Calculations on TaV₃ [Fm3̄m] with HSE06 yield a lowest ω_opt(Γ) (< 0 if imaginary) of 162.3 1/cm.

Calculations on vacancy-ordered double perovskite Cs2HfBr6 [Fm-3m] with PBEsol yield a lowest ω_opt(Γ) (< 0 if imaginary) of 30.02 1/cm.

With HSE06+D3(BJ), we obtain for TiSe₂ [P6₃mc] (+1.6% biaxial strain in the (0001) plane) a lowest ω_opt(Γ) (< 0 if imaginary) of 30.15 1/cm.

Calculations on Pt₂Si [Immm] (on the lattice of Cu2Si) with PBEsol yield a lowest ω_opt(Γ) (< 0 if imaginary) of 122.4 1/cm.

With PBEsol, we obtain for Sr₂Mg₂Au₂Si₃Ge [C2] a lowest ω_opt(Γ) (< 0 if imaginary) of 62.90 1/cm.

With r2SCAN, we obtain for ZnSnSe₃ [R3̄] a lowest ω_opt(Γ) (< 0 if imaginary) of 56.08 1/cm.

Calculations on LiNaAl₂S₄ [I4̄] with r2SCAN yield a lowest ω_opt(Γ) (< 0 if imaginary) of 115.2 1/cm, an average high-frequency dielectric constant of 3.841, a directionally averaged long-wavelength refractive index of 1.960 and a ne − no of 0.017.

With MACE-MPA-0 (machine-learned potential), we obtain for SnGe4Si [Imm2] a lowest ω_opt(Γ) (< 0 if imaginary) of 68.36 1/cm.

Calculations on B2 NiAl [Pm-3m] (+6.75% shear strain between [001] and [110]) with PBEsol yield a lowest ω_opt(Γ) (< 0 if imaginary) of 257.9 1/cm.

Calculations on Sc₂CuPd [Fm3̄m] (on the lattice of Sc2PtPd) with HSE06 yield a lowest ω_opt(Γ) (< 0 if imaginary) of 74.74 1/cm.

With PET-OMAD-S (machine-learned potential), we obtain for Ag₂ZnSiS₂Te₂ [Fmm2] a lowest ω_opt(Γ) (< 0 if imaginary) of 32.87 1/cm.

With PBEsol, we obtain for In₄P₃Bi [P4̄3m] a lowest ω_opt(Γ) (< 0 if imaginary) of 44.84 1/cm, a direction-averaged lattice contribution to the thermal conductivity at room temperature of 7.740 W/(m·K) and a mean phonon thermal conductivity κph at room temperature, excluding phonon-isotope scattering of 7.755 W/(m·K).

With r2SCAN+D3(BJ)-ATM, we obtain for ScCa₂BiO₆ [R3] a lowest ω_opt(Γ) (< 0 if imaginary) of 170.1 1/cm, an average high-frequency dielectric constant of 4.385, a directionally averaged long-wavelength refractive index of 2.094 and a ne − no of -0.029.

Calculations on ZrTiTe4 [P2/m] with rVV10 yield a lowest ω_opt(Γ) (< 0 if imaginary) of 64.91 1/cm.

With r2SCAN, we obtain for LiBaBO3 [C2/m] a lowest ω_opt(Γ) (< 0 if imaginary) of -165.0 1/cm, an average high-frequency dielectric constant of 3.112 and a directionally averaged long-wavelength refractive index of 1.764.

With PET-OMat-S (machine-learned potential), we obtain for AlBP2 [P3m1] (on the lattice of GaBP2) a lowest ω_opt(Γ) (< 0 if imaginary) of 77.33 1/cm.

With SOGGA, we obtain for Be₂SSe [P4̄m2] a lowest ω_opt(Γ) (< 0 if imaginary) of 176.7 1/cm.

With r2SCAN, we obtain for VPSe [Immm] (on the lattice of NbPSe) (remark: doubtful) a lowest ω_opt(Γ) (< 0 if imaginary) of -75.27 1/cm.

With PET-OMAD-S (machine-learned potential), we obtain for TiV2Ru [F-43m] a lowest ω_opt(Γ) (< 0 if imaginary) of 226.4 1/cm.

Calculations on Ti₂NbRu₃ [Amm2] with PET-OMat-S (machine-learned potential) yield a lowest ω_opt(Γ) (< 0 if imaginary) of 48.04 1/cm.

With LDA, we obtain for Ca₄BiTe₂Br [I4/mmm] (at 1.5 GPa) a lowest ω_opt(Γ) (< 0 if imaginary) of 52.99 1/cm.

Calculations on CoIn2 [I4/mcm] with r2SCAN (remark: doubtful) yield a lowest ω_opt(Γ) (< 0 if imaginary) of 25.62 1/cm.

Calculations on MgIn₂SnAs₄ [I4̄2m] (+1.5% biaxial strain in the (001) plane) with PBEsol yield a lowest ω_opt(Γ) (< 0 if imaginary) of 54.74 1/cm.

With r2SCAN, we obtain for Sr₂Mg₂PdPtSi₄ [C222] (+0.75% biaxial strain in the (100) plane) a lowest ω_opt(Γ) (< 0 if imaginary) of 77.34 1/cm.